- Mo$_{6}$FeNi$_{3}$N$_{2}$ (#4): r²SCAN cell volume per atom 12 A^3/atom